{"formula": "rubidium silver chromium fluoride (Rb3Ag2CrF9)", "sg": "P-3m1", "xc": "r2SCAN+U", "resistivity × MFP, worst axis [×10⁻¹⁶ Ω m²]": 309, "charge-current spin polarization Pj [%]": -100}
{"formula": "Cr4InTe8", "sg": "F-43m", "case": "spins up-up-down-down", "xc": "r²SCAN", "computed energy gap [eV]": 0.00}
{"formula": "Li2PbTeO6", "sg": "Pnn2", "xc": "r2SCAN shifted to the HSE06 gap", "direct absorption edge (α = 1 μm⁻¹) [eV]": 3.62, "computed optical absorption onset relative to Eg [eV]": 0.54, "direct absorption edge (α = 10 μm⁻¹) [eV]": 4.23, "direct absorption coefficient at 589 nm [per μm]": 0.00, "theoretical maximum power conversion efficiency of a 0.5 μm thick solar cell from direct absorption [%]": 1.4}
{"formula": "enargite Cu3AsS4", "case": "substitutional silicon on the arsenic site, under the most favorable growth conditions for the defect", "xc": "r2SCAN with HSE06 band edges", "remark": "further charges may be stable", "formation energy E_f of the defect with charge -1 for a Fermi level at the top of the valence band [eV]": 0.29}
{"formula": "Ta6CN5", "sg": "Amm2", "xc": "N12", "N(E) within ~0.4 eV of EF [states/eV per atom]": 0.126}
{"formula": "strontium gold gallium nitride (Sr2AuGaN)", "sg": "P2_1/m", "xc": "HSE", "computed energy gap [eV]": 0.00}
{"formula": "type-II clathrate Ge", "sg": "Fd-3m", "xc": "r²SCAN", "first-order pressure coefficient of the electronic gap [meV/GPa]": 58.2, "computed derivative of the band gap with respect to ln V [eV]": -3.61, "computed derivative of the smallest direct gap with respect to ln V [eV]": -3.61, "bulk modulus B [GPa]": 62.1, "measured": "Ge (diamond, Fd-3m): pressure slope of the gap = 50 meV/GPa (290 K), bulk modulus = 75 GPa (300 K)"}
{"formula": "ordered NiSi0.5Ge0.5", "sg": "Fm-3m", "case": "at p = 8 GPa", "xc": "SCAN", "average volume per atom [Å³/atom]": 11.2}
{"formula": "SmCrO3", "sg": "Pnma", "xc": "HSE", "remark": "4f levels left out", "computed energy gap [eV]": 4.40}
{"formula": "titanium pyroarsenate", "sg": "P2_1/c", "case": "T = 600 K", "xc": "r²SCAN", "phonon frequency at 50% of cumulative κ_lat (grain size 100 nm) [cm-1]": 70, "phonon frequency at 90% of cumulative κ_lat (grain size 100 nm) [cm-1]": 298}
{"formula": "GdTi4C2O4", "sg": "P2/c", "xc": "r²SCAN", "remark": "the magnetic order is undecided", "largest atom-resolved magnetic moment [μB]": 6.80, "saturation magnetic polarisation Js [T]": 0.00, "spin polarization ratio at the Fermi energy (absolute value) [%]": 0.00, "energy by which FM order is favored over the best competing order [meV per magnetic atom]": -2}
{"formula": "hexagonal Ti(0001)/rhombohedral CaGa2As2(10-14) interface", "xc": "r2SCAN+rVV10 with HSE06 band edges", "remark": "this method failed a lab check: a barrier's change between two metals on one substrate", "Ec − EF at the interface [eV]": 0.54, "EF − Ev at the interface [eV]": -0.14}